r²SCAN+SOC predicts that Tl3FrBr4 (Cmmm) has a band gap E_g including spin-orbit coupling (r2SCAN) of 2.54 eV.